DFT results

beta-lithium aluminide (Fd-3m)
functional: revPBE
unit cell volume (16 atoms): 263.9 Å³
volume per atom: 16.49 Å³

Cs3F6La (P2_1/c)
functional: DFT-r2SCAN
unit cell volume (20 atoms): 509.2 Å³

Al3Sc4Zn (R-3m)
functional: DFT-r2SCAN
unit cell volume (hexagonal axes, 24 atoms): 457.0 Å³
volume per atom: 19.04 Å³

Sr23Si8TeO40 (P2)
functional: DFT-r2SCAN
unit cell volume: 1053 Å³
number of formula units Z: 1
volume per atom: 14.63 Å³

Ba2MnO6Ti (R-3m)
functional: r²SCAN+U
unit cell volume (hexagonal axes): 782.4 Å³
number of formula units Z: 6
volume per atom: 13.04 Å³

AlC2Ti (P4/mmm)
functional: DFT-HSE06
unit cell volume (4 atoms): 39.49 Å³
volume per atom: 9.871 Å³

S4W (P-1)
functional: r²SCAN+rVV10
unit cell volume (80 atoms): 1761 Å³

ordered Al0.75Ga0.25P0.75As0.25 (Cm)
functional: DFT-PBE
unit cell volume: 344.2 Å³
number of atoms in the cell: 16
volume per atom: 21.51 Å³

LaF3 (lanthanum fluoride) (Pnma)
functional: DFT-PBE
unit cell volume: 235.4 Å³
number of formula units Z: 4
volume per atom: 14.71 Å³

InGaPAs (P3m1)
functional: DFT-PBEsol
unit cell volume: 96.09 Å³
number of atoms in the cell: 4

K4H4TeSSe2 (Cm)
functional: r²SCAN+D3(BJ)-ATM+SOC
unit cell volume: 619.2 Å³
number of formula units Z: 2
volume per atom: 25.80 Å³

Mn3NaO6 (C2/m)
functional: DFT-PBEsol
unit cell volume: 234.3 Å³
number of formula units Z: 2

ordered Hf0.25Ti0.75C (Pm-3m)
functional: OFR2
unit cell volume: 85.74 Å³
number of atoms in the cell: 8

InP (indium phosphide)
functional: DFT-PBE
unit cell volume (Z = 4): 211.6 Å³
volume per atom: 26.45 Å³

PH4At (P4/nmm)
functional: r²SCAN+rVV10
unit cell volume: 190.9 Å³
number of atoms in the cell: 12
volume per atom: 15.91 Å³

AgAu3Sc2 (P4mm)
functional: DFT-HSE06
unit cell volume (6 atoms): 110.6 Å³
volume per atom: 18.44 Å³

Cl4LiNa3 (Imm2)
functional: DFT-HSE06
unit cell volume: 409.0 Å³
number of formula units Z: 2

TeO2 (tellurium dioxide) (Ima2)
functional: DFT-PBEsol
unit cell volume (24 atoms): 388.6 Å³

NaLiCeCl6 (P-31c)
functional: r²SCAN+rVV10
unit cell volume: 455.4 Å³
number of atoms in the cell: 18

Hg4SeTe3 (R3m)
functional: DFT-PBEsol
unit cell volume (hexagonal axes): 793.2 Å³
number of formula units Z: 3

Br3Mo3S (R-3)
functional: DFT-r2SCAN
unit cell volume (hexagonal axes): 1063 Å³
number of atoms in the cell: 42

GaS4Se2Ta4Te2 (Imm2)
functional: DFT-PBEsol
unit cell volume (Z = 2): 580.1 Å³
volume per atom: 22.31 Å³

Pt7V (Fm-3m)
functional: DFT-PBEsol
unit cell volume: 472.6 Å³
number of formula units Z: 4

NpSc3Te8Tl4 (R-3m)
functional: r²SCAN+rVV10
unit cell volume (hexagonal axes, 48 atoms): 1549 Å³